DFT results

PBEsol+DMFT at 600 K with a fixed double counting gives Mn$_4$As$_3$ (C2/m) a magnetic ions' share of the states at the poorer edge of the gap by DMFT, taken as 0 if there is no gap or a wide band sets it of 0.00 %.